First-principles data

Calculations on Ca4GeTeSe4 in I4/m with DFT-HSE06 yield a unit cell volume of 534.7 Å³ and a number of formula units Z of 2.
With DFT-PBE, we obtain for Mn$_3$Fe$_3$GaSi in #160 (remark: doubtful) a unit cell volume (hexagonal axes, Z = 3) of 278.8 Å³ and a volume per atom of 11.62 Å³.
Calculations on LaNiGa2 in Cmmm with PET-OMat-S (machine-learned potential) yield a unit cell volume of 320.4 Å³ and a number of atoms in the cell of 16.
Calculations on chalcopyrite AgGaS2 in I-42d with PET-OMat-S (machine-learned potential) yield a unit cell volume of 353.8 Å³, a number of atoms in the cell of 16 and a volume per atom of 22.11 Å³.
Calculations on In$_4$GeBi$_2$S in #121 with SevenNet-l3i5 (machine-learned potential) yield a unit cell volume (16 atoms) of 553.8 Å³.
With SevenNet-0 (machine-learned potential), we obtain for MnFe$_2$S$_4$ in #12 a unit cell volume (14 atoms) of 168.0 Å³ and a volume per atom of 12.00 Å³.
With mBEEF, we obtain for Co$_2$ZrSi$_2$ in #139 a unit cell volume (Z = 2) of 130.3 Å³.
With DFT-PBEsol, we obtain for YMn2B2 in I4/mmm a unit cell volume of 115.4 Å³ and a number of atoms in the cell of 10.